Calculations on Zn<sub>2</sub>Rb<sub>2</sub>Cs<sub>4</sub>O<sub>5</sub> (space group C2/m, no. 12) with r2SCAN shifted to the HSE06 gap yield a refractive index at long wavelengths of 1.81, an electronic permittivity of 3.28, a refractive index at 589 nm of 1.87, a birefringence at long wavelengths of 0.063, a birefringence at 589 nm of 0.086 and a Abbe number of 18.
With r2SCAN, we obtain for SnAl<sub>3</sub>Ga<sub>2</sub>Ca<sub>5</sub> (space group P-6m2, no. 187) a states at Fermi level with spin-orbit coupling of 0.38 per eV per atom.
With HSE06, we obtain for Ti<sub>6</sub>BSb<sub>2</sub> (space group P-62m, no. 189) a density of states within about 0.2 eV of the Fermi level of 0.219 states/eV per atom, a shear modulus (Hill average) of 90.35 GPa, a Young's modulus (Hill average) of 222.8 GPa, an elastic constant C11 of 267.6 GPa, an elastic constant C12 of 92.79 GPa and an elastic constant C13 of 79.87 GPa.
Calculations on PbO2 (space group I41/amd) with r2SCAN yield a bulk over shear modulus of 4.33, a longitudinal sound speed of 4.21 km/s, a transverse sound speed of 1.77 km/s, a mean sound speed of 2.00 km/s, a Debye temperature of 236 K and a minimum lattice thermal conductivity of 0.68 W/(m K).
Calculations on ScPSe<sub>2</sub>S<sub>2</sub> (space group P-1, no. 2) with r2SCAN+rVV10 (remark: without LO-TO splitting) yield a top optical phonon of 547 cm-1.
Calculations on a sulfur interstitial (S<sub>i</sub>) in AgK<sub>2</sub>SbS<sub>4</sub> (space group Pnn2, no. 34) (under the most favorable growth conditions for the defect) with r2SCAN+rVV10 with HSE06 band edges (remark: further charges may be stable) yield a formation energy with Fermi level at valence band top (charge +1) of 0.65 eV and a formation energy with Fermi level at valence band top (charge 0) of 0.99 eV.
With r2SCAN, we obtain for Ag2GeF6 (space group P21/c) a calculated least direct gap of 2.70 eV.
With PBEsol, we obtain for KBiN2 (space group Fd-3m) a density of states within about 0.2 eV of the Fermi level of 0.856 states/eV per atom.